Simulation summary

We ran r2SCAN on rhombohedral Fe$_{3}$Cu$_{3}$O$_{8}$ (R-3m) and found that its energy of formation is -1.2 eV/atom. When tetragonal NdLiO$_{2}$ (I-4m2) is calculated with r2SCAN, the energy of formation is -2.9 eV/atom.